First-principles data

According to r2SCAN, BeZnGe2As4 [I-4] has a unit cell volume of 337.9 Å³, a number of formula units Z of 2 and a volume per atom of 21.12 Å³.